Calculated properties

1. ScMgIr4 (F-43m): r²SCAN density of electronic states at ε_F 0.86 per eV per atom